DFT results

Q: What does r2SCAN+U give for $\mathrm{O_{i}}$ in Co$_4$Gd$_2$Sr$_2$Ba$_4$O$_{15}$ (Cc, no. 9)?
A: The effective volume of one added oxygen atom is 7.8 Å^3, the net cell magnetic moment change ΔM for one added O atom is 0.00 μB and the abs(ΔV) for one added O atom is 7.78 Å^3.